- dimanganese nitride (Mn2N) [P4/mmm]: r²SCAN cell volume 33.90 Å³, number of atoms in the cell 3, volume per atom 11.30 Å³
- Sr2YFeO6 [Fm-3m]: PBEsol+U cell volume (Z = 4) 513.7 Å³
- SrAg2Al3 [P6/mmm]: r²SCAN cell volume (Z = 1) 121.0 Å³, volume per atom 20.17 Å³
- Tl3TaTe2Se2 [Fmm2]: HSE06+D3 cell volume (Z = 4) 1045 Å³, volume per atom 32.67 Å³
- ilmenite NaBiO3 [R-3]: GGA-PBEsol cell volume (hexagonal axes) 435.0 Å³, number of atoms in the cell 30
- Li2CdSnSe4 [Pna21]: r2SCAN+rVV10 cell volume 831.0 Å³, number of atoms in the cell 32, volume per atom 25.97 Å³
- β-tetrabromogermane: r2SCAN+D4 cell volume (20 atoms) 697.0 Å³
- In4GaAs5 [Imm2]: HISS+SOC cell volume 534.0 Å³, number of formula units Z 2
- YAlN2 [P4/mmm]: PET-MAD-S 1.6 (machine-learned potential) cell volume 48.21 Å³, number of atoms in the cell 4, volume per atom 12.05 Å³
- HgCd3S3Se [R3m]: LDA cell volume (hexagonal axes) 602.2 Å³, number of formula units Z 3
- Ni2TiIn [Fm-3m]: PBE+D3 cell volume 221.4 Å³, number of formula units Z 4
- double perovskite barium indium niobate: r²SCAN cell volume 573.2 Å³, number of formula units Z 4
- Al2Ga2SbBi3 [Pm]: optB88-vdW cell volume 238.3 Å³, number of formula units Z 1, volume per atom 29.78 Å³
- Hf7Ge3O20 [I41/a]: HSE cell volume (120 atoms) 1292 Å³
- ZrNb2Si2 [P4/mbm]: BEEF-vdW cell volume (Z = 2) 167.6 Å³
- TaNb2VC2 [P3m1]: r²SCAN cell volume 79.57 Å³, number of atoms in the cell 6
- In2Ga2P3As [Pmm2]: MACE-MPA-0 (machine-learned potential) cell volume 195.4 Å³, number of formula units Z 1
- NiPdAu2Sn8 [I4/mmm]: r²SCAN cell volume (Z = 2) 559.2 Å³
- La2Ni3PtGe4 [P-4m2]: r2SCAN+rVV10 cell volume (Z = 1) 173.8 Å³
- CdMg3Sn2O8 [Imm2]: GGA-PBEsol cell volume (28 atoms) 341.5 Å³
- PtCo2Al [I-4m2]: EAM (force field) cell volume (8 atoms) 104.6 Å³
- cubic strontium molybdenum trioxide: r²SCAN cell volume 62.91 Å³, number of atoms in the cell 5, volume per atom 12.58 Å³
- TiMo2ZnC2 [P63/mmc]: r²SCAN cell volume (12 atoms) 144.2 Å³, volume per atom 12.02 Å³
- ThCo2Sn2 [P4/nmm]: r²SCAN cell volume 199.2 Å³, number of formula units Z 2